1. B1 ScN: DFT (PBEsol) volume of the unit cell 89.08 Å³, number of formula units Z 4
2. WMo3Se8 (space group Pmm2): GFN1-xTB (tight binding) (remark: doubtful: it relaxed to a cell whose proportions differ from the given one's by over 8%) volume of the unit cell 236.9 Å³, number of formula units Z 1
3. trigonal Be$_2$SbI (space group P3m1): DFT (LDA) volume of the unit cell 94.36 Å³, number of formula units Z 1, volume per atom 23.59 Å³
4. monoclinic Cd$_2$ZnS$_3$ (space group Cc): hybrid DFT (HSE06) volume of the unit cell (Z = 4) 564.3 Å³
5. cubic CaPt$_4$Ag (space group F-43m): DFT (r2SCAN) volume of the unit cell (Z = 4) 429.2 Å³
6. tetragonal Ti$_2$Cd (space group I4/mmm): PET-OMAD-S (machine-learned potential) volume of the unit cell 105.6 Å³, number of formula units Z 2
7. orthorhombic As$_2$ZrO$_5$ (space group Cmc2$_1$): DFT (PBEsol) volume of the unit cell 474.9 Å³, number of formula units Z 4
8. triclinic Zn$_3$InAlSe$_3$S$_3$ (space group P1): DFT (r2SCAN) volume of the unit cell 255.7 Å³, number of atoms in the cell 11, volume per atom 23.25 Å³
9. BiRhO3 (space group I4/m): DFT (r2SCAN) volume of the unit cell 576.8 Å³, number of formula units Z 8
10. ZrNbN2 (space group P-6m2): optB88-vdW volume of the unit cell (4 atoms) 45.91 Å³, volume per atom 11.48 Å³
11. monoclinic LiScSSe (space group Cc): hybrid DFT (HSE06) volume of the unit cell 394.4 Å³, number of formula units Z 4
12. Ni6HgSn (space group R-3m): SevenNet-l3i5 (machine-learned potential) volume of the unit cell (hexagonal axes, Z = 3) 312.4 Å³
13. trigonal NbNiP$_8$ (space group P-31c): DFT (r2SCAN) volume of the unit cell 306.6 Å³, number of atoms in the cell 20
14. orthorhombic Nb$_3$VO$_8$ (space group C222): DFT (PBEsol) volume of the unit cell (24 atoms) 270.7 Å³, volume per atom 11.28 Å³
15. rhombohedral Hg$_4$MgSeTe$_4$ (space group R3m): PET-OMAD-S (machine-learned potential) volume of the unit cell (hexagonal axes, 30 atoms) 995.8 Å³
16. orthorhombic CsSnClI$_2$ (space group Pmmm): PBE+D3(BJ) volume of the unit cell 208.2 Å³, number of formula units Z 1